1. Ca3Si2O7 (Ima2): r2SCAN meta-GGA splitting of the top two valence bands 0.00 eV
2. Ag4TeSe2 (P1, triclinic): r2SCAN meta-GGA splitting of the top two valence bands 0.11 eV
3. Ba3CrO6 (Cmc21, orthorhombic): r2SCAN meta-GGA splitting of the top two valence bands 0.21 eV
4. ordered Hg0.2Cd0.8S (R3m, rhombohedral): r2SCAN+rVV10 splitting of the top two valence bands 0.00 eV